Computed values

Compound, Symmetry, Functional, Remark, Result
LaLuNb2S8, I-4, TM, -, cell volume V 554.3 Å³; number of formula units Z 2; volume per atom 23.09 Å³
Li3InMn4Sn4, I4mm, MACE-MPA-0 (machine-learned potential), -, cell volume V (Z = 2) 485.9 Å³
triclinic K2H4CoTe2O10, P-1, LDA+U, doubtful, cell volume V 235.4 Å³; number of formula units Z 1
tetragonal Ni5Ga3B2, P4/mbm, DFT-r2SCAN, -, cell volume V 210.2 Å³; number of atoms in the cell 20
orthorhombic KAlZr2O6, Pmmm, DFT-r2SCAN, -, cell volume V (Z = 1) 143.5 Å³
cubic Rh6SnSb, Fm-3m, PET-OMat-S (machine-learned potential), -, cell volume V (32 atoms) 496.1 Å³
zircon-type TbVO4, -, AM05, -, cell volume V (Z = 4) 320.2 Å³
Nd2CuO4-type La2PdO4, -, PET-OMat-S (machine-learned potential), -, cell volume V 211.5 Å³; number of formula units Z 2; volume per atom 15.11 Å³
tetragonal Sc2Ni2Sn, P4/mbm, DFT-PBE, -, cell volume V 172.3 Å³; number of formula units Z 2; volume per atom 17.23 Å³
SrCaSn2O6, I-42m, MACE-MPA-0 (machine-learned potential), -, cell volume V 266.8 Å³; number of formula units Z 2
hexagonal ScZrW2MoC5, P63mc, DFT-r2SCAN, -, cell volume V 221.6 Å³; number of atoms in the cell 20
trigonal GaAlNP, P3m1, DFT-PBE, -, cell volume V (Z = 1) 64.28 Å³
tetragonal LiAlTiSe4, I-4, optB88-vdW, -, cell volume V (14 atoms) 363.4 Å³
orthorhombic WZr2TiN2, Amm2, DFT-PBEsol, -, cell volume V 165.2 Å³; number of formula units Z 2; volume per atom 13.77 Å³
Ni3Al4, R-3m, PET-MAD-S 1.6 (machine-learned potential), -, "cell volume V (hexagonal axes, Z = 3) 272.5 Å³; volume per atom 12.98 Å³"
HfNb2N3, P-3m1, MACE-MPA-0 (machine-learned potential), -, cell volume V (Z = 1) 67.26 Å³
monoclinic YScAu2Sn2, Pm, DFT-r2SCAN, -, cell volume V (Z = 4) 571.0 Å³; volume per atom 23.79 Å³
cubic TlSbO3, Fd-3m, DFT-r2SCAN, -, cell volume V (80 atoms) 1194 Å³; volume per atom 14.93 Å³
Li2CaSiO4, I-42m, DFT-HSE06, -, cell volume V 164.3 Å³; number of formula units Z 2
tetragonal Fe2Si3, P-4c2, DFT-r2SCAN, -, cell volume V 233.2 Å³; number of formula units Z 4; volume per atom 11.66 Å³
VCoSi, F-43m, vdW-DF-cx, -, cell volume V 157.1 Å³; number of atoms in the cell 12
Cd4SnS5, I4/mmm, DFT-PBEsol, -, cell volume V (Z = 2) 407.8 Å³
cubic Ni7Ge, Fm-3m, DFT-r2SCAN, -, cell volume V 345.9 Å³; number of formula units Z 4
orthorhombic TiAl, Cmcm, MACE-MPA-0 (machine-learned potential), -, cell volume V (8 atoms) 129.3 Å³; volume per atom 16.17 Å³
rhombohedral BaAl2SnO6, R32, rigid-ion Morse (force field), -, cell volume V (hexagonal axes) 331.8 Å³; number of atoms in the cell 30
cubic PdAlSn, F-43m, r2SCAN+D3(BJ)-ATM, -, cell volume V (12 atoms) 231.3 Å³
Cu12AuO4(PO4)3, Cm, DFT-r2SCAN, -, cell volume V 766.7 Å³; number of formula units Z 2; volume per atom 11.98 Å³
cubic YAgCuIn, F-43m, DFT-PBEsol, -, cell volume V (Z = 4) 303.9 Å³
cubic NaTaO3, Pm-3m, BLYP, -, cell volume V (Z = 1) 64.25 Å³; volume per atom 12.85 Å³
monoclinic NbReGe2Si2, Cm, MACE-MPA-0 (machine-learned potential), -, cell volume V (12 atoms) 173.9 Å³
monoclinic Ba4Zn3Fe2Si3O16, P21, DFT-r2SCAN, -, cell volume V (56 atoms) 826.6 Å³
tetragonal Th2Sn, I4/mcm, PET-MAD-S 1.6 (machine-learned potential), -, cell volume V 365.5 Å³; number of formula units Z 4